DFT results

| formula | space group | system | theory | remark | result |
|---|---|---|---|---|---|
| Mg4Sn | Imma, #74 | - | DFT (r2SCAN) | - | absorption of a small sphere in water (400 to 700 nm) 6.4 μm²/μm³; absorption of a small sphere in water (700 to 1350 nm) 2.0 μm²/μm³ |
| Ca2InSn2 | P4/mbm | - | DFT (r2SCAN) | - | field gradient Vzz (Ca) 1.33 ×10²¹ V/m²; field gradient's asymmetry (Ca) 0.68; quadrupole coupling size (Ca) 1.32 MHz; highest NQR line (Ca) 0.268 MHz; field gradient Vzz (In) -2.64 ×10²¹ V/m²; field gradient's asymmetry (In) 0.00 |
| CeThTiN4 | Cmcm, #63 | - | DFT (r2SCAN) | - | energy above hull 34 meV/atom; cohesive energy 6.53 eV/atom; density 8.35 g/cm³; formation energy with spin-orbit coupling -1.713 eV/atom |
| LuZrTi2P2 | I4mm | +1.5% biaxial strain in the (001) plane | hybrid DFT (HSE06) | - | volume 17 Å³ per atom |
| junction between β-Ga2O3 and β-Al0.75In0.5Ga0.75O3, (001) orientation, at the in-plane lattice constant of β-Al0.75In0.5Ga0.75O3 | - | - | a dielectric-dependent hybrid + SOC | this method failed a lab check: barrier for holes | hole barrier from the first layer into the second -0.005 eV |
| C10H10N2O8S2Zn | P-1 | - | r2SCAN+rVV10 | - | shear modulus 10.1 GPa; Young's modulus 26.4 GPa; Poisson ratio 0.30; density 2.10 g/cm³; hydrostatic bulk modulus 19.1 GPa; universal anisotropy index 3.0 |
| foordite tin niobate | - | - | PET-OMAD-S (machine-learned potential) | without LO-TO splitting | highest zone-center phonon frequency 858 cm⁻¹ |
| Mg6Rh2Cu | P-3m1, #164 | - | DFT (r2SCAN) | - | states at the Fermi level per eV per atom of its element (Rh 4d) 0.66; states at the Fermi level per eV per atom of its element (Cu 3d) 0.088 |
| PdNb2S6 | C2/m, #12 | neutral Pd self-interstitial, cell size N_atoms = 27 | PBEsol+DMFT | - | largest lasting moment of a d shell in the paramagnet 0.173 μB; largest instantaneous moment of a d shell 1.647 μB |
| hexagonal AgCoO2 (10-10)/tetragonal InGaP2 (100) [zincblende (110)] heterostructure | - | - | r2SCAN+rVV10 with HSE06 band edges | - | valence offset (film less substrate) -0.95 eV; conduction offset (film less substrate) 0.07 eV |
| Na3Mn2Br8 | C2/m | - | hybrid DFT (HSE06) | - | calculated band gap 0.0 eV |
| Cs2KErF6 | I4/m, #87 | - | DFT (r2SCAN) | - | volume 21 Å³ per atom |
| Ca6Pd2Bi | Immm, #71 | - | DFT (r2SCAN) | - | electrons per atom (filled shells, Pd 4d) 9.7; band centre from the Fermi level (filled shells, Pd 4d) -3.00 eV; electrons per atom (filled shells, Bi 6s) 1.9; band centre from the Fermi level (filled shells, Bi 6s) -11.04 eV; electrons per atom (filled shells, Bi 6p) 4.8; band centre from the Fermi level (filled shells, Bi 6p) -2.54 eV |
| CsOH (caesium hydroxide) | P21/m, #11 | - | r2SCAN + SOC | - | valence spin splitting 0.00 meV; valence spin splitting coefficient α 0.00 eV Å; conduction spin splitting 0.00 meV; conduction spin splitting coefficient α 0.00 eV Å |
| SrAg2Al3 | P6/mmm | - | SOGGA11 | - | density of states within about 0.4 eV of the Fermi level 0.286 states/eV per atom |
| LiPaZrS4 | Imma, #74 | - | DFT (r2SCAN) | - | sizes of spin moments (with spin-orbit coupling, Pa) 0.80 μB; sizes of spin moments (with spin-orbit coupling, Zr) 0.35 μB; net spin moment (with spin-orbit coupling) 1.76 μB per formula unit |
| β-Ga2O3 | C2/m | S on O's site next to Zr on Ga's site | PBE0 | - | transition level above valence band (+3/+1) 1.68 eV |
| Nb2MnPd | P4/mmm, #123 | - | DFT (r2SCAN) | - | volume 16 Å³ per atom |
| FrInO2 | I-42d, #122 | - | DFT (PBEsol) | - | lowest optical phonon at the zone centre (negative if imaginary) 57.15 cm⁻¹ |
| Ba4FeRuO8 | Cmmm, #65 | - | r2SCAN+U | - | mean on site force constant (Ba) 113 N/m; mean on site force constant (Fe) 187 N/m; mean on site force constant (Ru) 513 N/m; mean on site force constant (O) 137 N/m |
| La2MgAg4Ga3 | P-4m2, #115 | - | DFT (r2SCAN) | - | absorption of a small sphere in water (400 to 700 nm) 25 μm²/μm³; absorption of a small sphere in water (700 to 1350 nm) 6.2 μm²/μm³ |
| SrLa2Ag | P4mm | - | DFT (r2SCAN) | - | volume 35 Å³ per atom |
| Ni6CuSb | P-6m2, #187 | - | DFT (r2SCAN) | - | states at the Fermi level 0.80 per eV per atom |
| Gd3Os | Pnma, #62 | - | DFT (r2SCAN) | - | mean Bader basin volume (Gd) 24.3 Å³; mean Bader basin volume (Os) 36.4 Å³ |
| Sn4Te3Se(0 0 1) surface | Cmmm, #65 | outermost layer half a layer of Sn2Te2, subsurface Sn2TeSe | r2SCAN+rVV10 | - | outer atoms move out from slab middle (Sn) -0.43 Å; outer atoms move out from slab middle (Te) 0.02 Å |
| CsGaTe2 | C2/c | - | r2SCAN+rVV10 | - | bulk modulus 14 GPa |
| Cd2Hg2MgZn5Se10 | Pm, #6 | - | DFT (PBEsol) | - | onset of strong absorption (10 per μm) 2.245 eV; reflectance at 589 nm 26.95 %; refractive index at 589 nm 3.101; refractive index at 193 nm 2.040; extinction coefficient at 193 nm 1.788 |
| Cs3ClBr2 | P-3m1, #164 | - | DD-r2SCANH | - | calculated smallest direct gap 7.458 eV |
| Mg2Rh4Pt2B | I4/mmm, #139 | - | DFT (r2SCAN) | - | mean Bader charge (Mg) 1.64 e; mean Bader charge (Rh) -0.44 e; mean Bader charge (Pt) -0.90 e; mean Bader charge (B) 0.31 e |
| La3YS6 | R-3, #148 | electron carriers | r2SCAN + SOC | - | Seebeck coefficient at 300 K (doping 1e+18 per cm³) -692 μV/K; Seebeck coefficient at 300 K (doping 1e+19 per cm³) -494 μV/K; Seebeck coefficient at 300 K (doping 1e+20 per cm³) -296 μV/K; Seebeck coefficient at 300 K (doping 1e+21 per cm³) -99 μV/K |
| BaIn2Te4(1 0 0) surface | P4/nbm, #125 | 12.7 Å thick layer | hybrid DFT (HSE06) | - | surface ionization energy 5.9 eV |
| PbMn2F8 | I-42m, #121 | - | r2SCAN+U | - | electrons per atom (filled shells, F 2p) 5.6; band centre from the valence band top (filled shells, F 2p) -3.55 eV |